1. dihafnium silicide (I4/mcm): PBE unit cell volume (12 atoms) 224.6 Å³
2. AlGa4P2Sb3 (R3m): PBE unit cell volume (hexagonal axes) 803.1 Å³, number of atoms in the cell 30, volume per atom 26.77 Å³
3. MgPb2S2Se2Sn (P2/m): BLYP unit cell volume 220.2 Å³, number of formula units Z 1, volume per atom 27.52 Å³
4. Ge2PdPt3Si2 (Pm): PBEsol volume of the conventional unit cell 124.1 Å³, number of atoms in the cell 8